Simulation summary

At the r²SCAN level, zinc indium aluminum oxide (Zn2InAl3O8) (space group R-3m, no. 166) shows a volume of the unit cell (hexagonal axes, 42 atoms) of 429.2 Å³. According to r²SCAN, RbCsHCl (space group R3m, no. 160) has a unit-cell volume (hexagonal axes, Z = 3) of 417.9 Å³. At the r²SCAN level, Mo2Ru4RhAl (space group R-3m) shows a unit cell volume (hexagonal axes) of 339.7 Å³ and a number of formula units Z of 3. According to GGA-PBEsol, vanadium niobium tantalum oxide (VNb2TaO8) (space group Cmm2, no. 35) has a unit cell volume (24 atoms) of 271.4 Å³. At the GGA-PBEsol level, La3GeS2 (space group P-3m1, no. 164) shows a unit cell volume of 157.7 Å³ and a number of atoms in the cell of 6. According to MACE-MPA-0 (machine-learned potential), 2H-GaCuO2 has a unit-cell volume of 91.81 Å³ and a number of atoms in the cell of 8. According to GGA-PBEsol, thallium gallium aluminum antimonide (Tl2Ga2AlSb5) (space group R3m, no. 160) has a conventional cell volume (hexagonal axes, Z = 3) of 954.0 Å³ and a volume per atom of 31.80 Å³. At the PET-OMat-S (machine-learned potential) level, the Ni-Au-Sn compound Ni2Au2Sn3 (space group Amm2, no. 38) shows a cell volume V (Z = 2) of 273.7 Å³ and a volume per atom of 19.55 Å³. According to LDA, SnS2 (space group Fd-3m) has a unit cell volume (Z = 16) of 1071 Å³. At the r²SCAN+rVV10 level, Ce4GePo3 (space group I4/mmm, no. 139) shows a unit-cell volume of 542.7 Å³ and a number of formula units Z of 2. According to HSE, barium tin sulfide (BaSn2S5) (space group Pccn, no. 56) has a unit cell volume of 836.2 Å³, a number of atoms in the cell of 32 and a volume per atom of 26.13 Å³. At the r²SCAN+rVV10 level, InAgTeS (space group Cc, no. 9) shows a cell volume (Z = 4) of 454.9 Å³. According to r²SCAN, MgRhIrSi (space group F-43m) has a unit cell volume (16 atoms) of 212.3 Å³. According to r²SCAN+rVV10, V10Ge3Si3 (space group Fmm2) has a unit cell volume of 842.9 Å³ and a number of atoms in the cell of 64. At the AM05 level, TiSiC2 (space group P-4m2, no. 115) shows a cell volume V of 46.60 Å³ and a number of atoms in the cell of 4. According to Stillinger-Weber (force field), Zn2Hg2Se3Te (space group R3m, no. 160) has a volume of the conventional unit cell (hexagonal axes) of 643.1 Å³ and a number of atoms in the cell of 24. According to GGA-PBE, rock-salt ZrN (space group Fm-3m) has a volume of the conventional unit cell (8 atoms) of 97.66 Å³. According to r²SCAN, PtCs2TeO6 (space group P-3m1, no. 164) has a unit cell volume of 194.6 Å³ and a number of formula units Z of 1. According to r²SCANh, wurtzite MgS (space group P6_3mc, no. 186) has a conventional cell volume (4 atoms) of 90.52 Å³. At the r²SCAN+rVV10 level, TaBa3As3Se (space group R3m, no. 160) shows a volume of the unit cell (hexagonal axes) of 764.9 Å³, a number of atoms in the cell of 24 and a volume per atom of 31.87 Å³. At the HSE level, barium manganese sulfide (BaMn15S16) (space group R-3m, no. 166) shows a cell volume V (hexagonal axes, 96 atoms) of 1776 Å³. At the r²SCAN level, CoNiSi4 (space group R-3m) shows a cell volume V (hexagonal axes) of 227.7 Å³ and a number of formula units Z of 3. According to optB88-vdW, SnGe2Si5 (space group Pmm2, no. 25) has a unit cell volume of 188.6 Å³, a number of formula units Z of 1 and a volume per atom of 23.57 Å³. At the PBE+U level, MnLa2PoO6 (space group Fm-3m, no. 225) shows a unit-cell volume (40 atoms) of 600.8 Å³.